DFT results

r²SCAN+rVV10 gives L12 ScGa3 in Pm-3m a cell volume (Z = 1) of 66.83 Å³ and a volume per atom of 16.71 Å³.
r²SCAN gives tetragonal RuCoSi4 in P4/mmm a cell volume of 81.60 Å³ and a number of formula units Z of 1.
r²SCAN gives monoclinic In12Ga11Si2P23 in Pm a cell volume of 1100 Å³ and a number of formula units Z of 1.
PBE gives tetragonal AlVO4 (aluminum orthovanadate) in I-4m2 a cell volume of 126.3 Å³ and a number of formula units Z of 2.